According to r2SCAN+rVV10, Ba<sub>2</sub>PBr (No. 227) has a total spin moment of 0.00 μB per formula unit. At the DFT-r2SCAN level, LiBa<sub>2</sub>OsO<sub>6</sub> (No. 225) shows a total spin moment of 1.0 μB per formula unit. According to DFT-r2SCAN, MoAlGe (F222) has a total spin moment of 0.00 μB per formula unit. At the HSEsol level, VSnPtSe<sub>6</sub> (No. 8) (remark: another spin order may be lower) shows a total spin moment of 1.42 μB per formula unit. According to r2SCAN+rVV10, rutile tin(IV) oxide (No. 136) has a total spin moment of 0.00 μB per formula unit. According to r2SCAN+U, Mg<sub>2</sub>VO<sub>3</sub> (No. 164) has a total spin moment of 0.00 μB per formula unit. At the DFT-r2SCAN level, Sc7As2Te2 (Imm2) shows a total spin moment of 0.00 μB per formula unit. At the r2SCAN+U level, Cu<sub>2</sub>Co<sub>5</sub>O<sub>8</sub> (No. 164) shows a total spin moment of 5.00 μB per formula unit. At the DFT-r2SCAN level, MgFe<sub>2</sub>P<sub>2</sub> (No. 139) shows a total spin moment of 0.00 μB per formula unit. At the DFT-PBE level, Na4RuIrO6 (C2) (remark: another spin order may be lower) shows a total spin moment of 3.00 μB per formula unit. According to DFT-r2SCAN, Y4ZrTiZn6 (C2/m) (remark: doubtful: two programs disagree under PBEsol) has a total spin moment of 0.21 μB per formula unit. According to r2SCANh, monoclinic purple tungsten oxide has a total spin moment of 1.00 μB per formula unit. According to DFT-r2SCAN, TiCoAuAl (No. 216) has a total spin moment of 0.00 μB per formula unit. According to r2SCAN+U, Ca<sub>2</sub>Mn(BO<sub>3</sub>)<sub>2</sub> (No. 2) has a total spin moment of 0.00 μB per formula unit. At the DFT-r2SCAN level, Mg<sub>31</sub>ReC<sub>48</sub> (No. 8) (remark: the magnetic order is undecided) shows a total spin moment of 1.00 μB per formula unit. According to DFT-r2SCAN, Sc<sub>4</sub>Mg<sub>3</sub>Fe (No. 123) has a total spin moment of 0.00 μB per formula unit. At the r2SCAN+U level, Mn<sub>3</sub>CrO<sub>6</sub> (No. 206) shows a total spin moment of 15.0 μB per formula unit. At the DFT-r2SCAN level, K<sub>2</sub>Y<sub>2</sub>Sc<sub>10</sub>Ge<sub>3</sub>S<sub>12</sub> (No. 12) shows a total spin moment of 0.00 μB per formula unit. At the optB86b-vdW level, Ba<sub>4</sub>Sb<sub>5</sub>I<sub>2</sub> (No. 139) shows a total spin moment of 0.00 μB per formula unit. According to r2SCAN+U, MgNi<sub>2</sub>O<sub>4</sub> (No. 8) has a total spin moment of 1.3 μB per formula unit. At the DFT-r2SCAN level, Zr3Co8Cu (R-3m) (remark: the magnetic order is undecided) shows a total spin moment of 0.00 μB per formula unit. At the DFT-r2SCAN level, ScMg<sub>2</sub>Si<sub>2</sub> (No. 164) shows a total spin moment of 0.00 μB per formula unit. According to MS1, B1 plutonium antimonide (remark: other calculations of this phase find no net moment) has a total spin moment of 5.01 μB per formula unit. At the DFT-r2SCAN level, Hf2IrGe (P21/m) shows a total spin moment of 0.00 μB per formula unit.